[r2SCAN meta-GGA] Ba2NbO9P2F (P21): ΔEf = -3.06 eV atom⁻¹
[RPA@r2SCAN] GaAgPdPt (P4mm): ΔEf = -0.45 eV atom⁻¹
[r2SCAN meta-GGA] Sn6V2Nb (C222): ΔEf = 0.07 eV atom⁻¹
[r2SCAN meta-GGA] Sr12Ga6Al (Im-3): ΔEf = -0.26 eV atom⁻¹
[HSE06+D3] MgB4 (Pnma): ΔEf = -0.18 eV atom⁻¹; vs experiment: formation enthalpy -105.02 kJ/mol (powder, 298.15 K, equilibrium pressure)
[r2SCAN+U] Mn8Ca5O13 (R3m): ΔEf = -2.45 eV atom⁻¹
[PET-OMat-S (machine-learned potential)] B19 IrW: ΔEf = -0.30 eV atom⁻¹
[DFT-LDA] Pb3SnSe3Te (Amm2): ΔEf = -0.45 eV atom⁻¹